Computed values

compound, space group, functional, remark, result
CsSnGaCl6, "P312, no. 149", PBEsol, -, conventional cell volume (Z = 1) 304.6 Å³
CaMnSiO4, Pnma, r2SCAN, -, conventional cell volume 356.7 Å³; number of atoms in the cell 28
Sr2Pd2Al, Fdd2, rev-vdW-DF2, -, conventional cell volume 985.1 Å³; number of atoms in the cell 40
Zr2CN, "Pmmn, no. 59", r2SCAN, -, conventional cell volume 201.0 Å³; number of formula units Z 4
CaClI, "P3m1, no. 156", r2SCAN+rVV10, -, conventional cell volume (3 atoms) 100.1 Å³
VWMoSi6, Fmm2, r2SCAN+SOC, -, conventional cell volume 472.9 Å³; number of formula units Z 4
HfTiGe2O8, "I-4m2, no. 119", PBE, -, conventional cell volume 275.8 Å³; number of atoms in the cell 24
Sc2Mn3Al4, "I4/mmm, no. 139", r2SCAN, -, conventional cell volume (Z = 2) 294.5 Å³
MgMoRh2, Cmmm, SevenNet-l3i5 (machine-learned potential), -, conventional cell volume 122.2 Å³; number of atoms in the cell 8; volume per atom 15.27 Å³
Sn2W2S7Se, "P3m1, no. 156", PBE+D3(BJ), -, conventional cell volume 237.7 Å³; number of atoms in the cell 12
RuZr3Ni2Si3, P3m1, PBE, -, conventional cell volume (9 atoms) 155.9 Å³
Al4NP2As, R3m, GFN1-xTB (tight binding), -, conventional cell volume (hexagonal axes) 462.3 Å³; number of formula units Z 3
NbCoB, "P-62m, no. 189", PBE, -, conventional cell volume (Z = 3) 98.81 Å³
ordered Na2Se0.75S0.25, "R-3m, no. 166", r2SCAN, -, "conventional cell volume (hexagonal axes, 36 atoms) 907.9 Å³"
Li2SOH2, "Pmn21, no. 31", BEEF-vdW, -, conventional cell volume 137.7 Å³; number of atoms in the cell 12
Cd2SeTe, "P3m1, no. 156", PBEsol, -, conventional cell volume 499.9 Å³; number of formula units Z 4
Ag2MgGeS4, "I-42m, no. 121", PET-MAD-S 1.6 (machine-learned potential), -, conventional cell volume (Z = 2) 311.8 Å³
CdCl2-type cadmium dibromide, -, PBE+D3(BJ), -, "conventional cell volume (hexagonal axes, 9 atoms) 261.4 Å³; volume per atom 29.05 Å³"
chlorine trifluoride, "Cmc21, no. 36", rev-vdW-DF2, doubtful, conventional cell volume (Z = 4) 243.3 Å³
GeHg2SnO5, "P3m1, no. 156", PBE+D3(BJ), -, conventional cell volume (9 atoms) 133.0 Å³
NbPtSi, "Imma, no. 74", PBEsol, -, conventional cell volume (Z = 4) 177.3 Å³; volume per atom 14.77 Å³
CdZn3O4, P3m1, MACE-MPA-0 (machine-learned potential), -, conventional cell volume 107.7 Å³; number of atoms in the cell 8
ordered Ga0.25Al0.75N, "P-43m, no. 215", PBEsol, -, conventional cell volume 85.58 Å³; number of atoms in the cell 8; volume per atom 10.70 Å³
HfMoCO, "P3m1, no. 156", PET-OMAD-S (machine-learned potential), -, conventional cell volume 44.57 Å³; number of formula units Z 1
half-Heusler MgCuSb, -, PET-OMat-S (machine-learned potential), -, conventional cell volume (12 atoms) 242.2 Å³; volume per atom 20.18 Å³
Ti3Zn, "Pm-3m, no. 221", TPSS, -, conventional cell volume 62.55 Å³; number of atoms in the cell 4
LiNbO3-type zinc metagermanate, -, PBEsol, -, conventional cell volume (hexagonal axes) 287.4 Å³; number of atoms in the cell 30
ScTaPd2Sn2, "Pmn21, no. 31", r2SCAN, -, conventional cell volume (12 atoms) 246.7 Å³
1T-niobium(IV) selenide, -, GFN1-xTB (tight binding), -, conventional cell volume (Z = 1) 51.79 Å³
BiMnCl6, C2, r2SCAN+U+rVV10, -, conventional cell volume 431.4 Å³; number of formula units Z 2
Ag2ZnPbS4, I-42m, PBE, -, conventional cell volume 389.7 Å³; number of formula units Z 2
AlN, Fm-3m, MEAM (force field), -, conventional cell volume (8 atoms) 68.48 Å³